DFT results

* α-Cr2O3(10-11)/orthorhombic Al4CO4(110): r2SCAN+rVV10 ideal work of separation (W_sep) 1.81 J m-2, shortest film–substrate distance 1.81 Å, interfacial dipole -1.36 eV